DFT results

Ti2Be2Al (space group Fdd2) by DFT (r2SCAN) → net moment per formula unit 1.5 μB
Co1 Mg2 N4 P1 (space group I-42m, no. 121) by optB86b-vdW → net moment per formula unit 0.00 μB
As3 Nb4 Se1 (space group P-6m2, no. 187) by DFT (r2SCAN) → net moment per formula unit 0.00 μB
F6 Fe1 K3 (space group Fm-3m, no. 225) by mBJ (remark: other calculations of this phase find no net moment) → net moment per formula unit 5.0 μB
Ba2 Be1 O5 Sr2 (space group Immm, no. 71) by DFT (r2SCAN) → net moment per formula unit 0.00 μB
Mn1 Zn7 (space group R-3m, no. 166) by DFT (LDA) → net moment per formula unit 0.00 μB
Eu1 N4 P2 (space group Ama2, no. 40) by DFT (PBE) → net moment per formula unit 7.0 μB
C12H36Br2P4Tc (space group I-42m, no. 121) by r²SCAN+rVV10 (remark: another spin order may be lower) → net moment per formula unit 1.00 μB
Ce1 Np1 O6 Rb2 (space group Fm-3m, no. 225) by r²SCAN+U → net moment per formula unit 0.00 μB
Heusler Co2FeGe (space group Fm-3m, no. 225) by B3LYP → net moment per formula unit 6.0 μB
MgAl2 (space group I4/mmm) by DFT (r2SCAN) → net moment per formula unit 0.00 μB
Co1 Fe1 Ni2 (space group P-3m1, no. 164) by r²SCAN+rVV10 (remark: another spin order may be lower) → net moment per formula unit 6.09 μB